Calculated properties

At the HSE level, a nearest-neighbor Ge_In–N_O pair in bixbyite In2O3 (remark: the host may rearrange around Ge_In–N_O(+5); Ge_In–N_O(+5) may not be converged) shows a binding energy of the complex (positive if bound) for Ge_In^+ + N_O^4+ ⇌ (Ge_In–N_O)^5+ of -0.92 eV.